Calculated properties

HSE06 predicts that nitrogen at an interstitial site (N_i) in Al25Si12.5O62.5 glass (mean across sites) (remark: this method missed its lab check; a learned potential made the glass; HSE06 spreads holes too much in silica; only 1 of 6 sites gave a value) has a vertical charge transition level above the VBM, charge -2 to -1 of 1.02 eV and an EC − Et, vertical transition -2 → -1 of 4.75 eV.